Within r2SCAN, ordered Sn₀.₂₅Ge₀.₇₅O₂ (space group Immm) is found to have a specific heat at 300 K of 0.456 J/(g K).
Within r²SCAN+U, Ti₄O₅ (space group I4/m) is found to have a specific heat at 300 K of 0.647 J/(g K).
Within r2SCAN, Pb₂O₃ (space group P2₁/c) is found to have a specific heat at 300 K of 0.233 J/(g K).
Ca₃Cr₂Si₃O₁₂ (space group Ia3̄d) was studied in r²SCAN+U, where its specific heat at 300 K equals 0.685 J/(g K).